HSE06 run on Ce₆PaO₁₂ (R-3) finished: calculated energy gap for one spin direction = 5.33 eV
HSE06+D3 run on HfTe₅ (Cm), isolated sheet, 3L finished: cleavage energy E_cl = 0.24 J/m²
HSE06 with spin–orbit coupling run on PdP₂O₆ (Pmna), hole carriers (remark: The holes are so heavy that they may hop rather than move in bands, which the calculation assumes) finished: 900 K Seebeck coefficient when doped to 1e+18 carriers per cubic centimeter = 845 μV/K, 900 K Seebeck coefficient when doped to 1e+19 carriers per cubic centimeter = 647 μV/K, 900 K Seebeck coefficient when doped to 1e+20 carriers per cubic centimeter = 448 μV/K, 900 K Seebeck coefficient when doped to 1e+21 carriers per cubic centimeter = 247 μV/K
r2SCAN run on Ag2Zn (C2/m) finished: ω_p = 8.02 eV, Fermi velocity v_F (rms) = 12.1 ×10⁵ m/s, interconnect figure of merit ρλ = 9.70 ×10⁻¹⁶ Ω m², smallest principal plasma frequency = 7.73 eV, Drude plasma energy (maximum over directions) = 8.19 eV, ρλ product along the best axis = 9.02 ×10⁻¹⁶ Ω m²